FeB₄O₇ [P2₁/m, no. 11] | r²SCAN+U | pressure coefficient of the band gap dE_g/dP: -4.0 meV/GPa | calculated volume deformation potential of the band gap a_V: 0.92 eV | calculated slope of the minimum direct gap vs. ln(V/V_0): 1.13 eV | d(log moment)/d(log volume): 0.02 | bulk modulus −V(∂P/∂V): 228 GPa
LuNaAs₂O₇ [C2, no. 5] | DFT-r2SCAN | V_zz at the Na nucleus: 1.62 ×10²¹ V/m² | EFG asymmetry parameter η at the Na site: 0.44 | abs(C_Q) for Na: 4.07 MHz | maximum sodium nuclear quadrupole resonance (NQR) frequency: 2.10 MHz | V_zz at the Lu nucleus: 5.07 ×10²¹ V/m² | EFG asymmetry parameter η at the Lu site: 0.28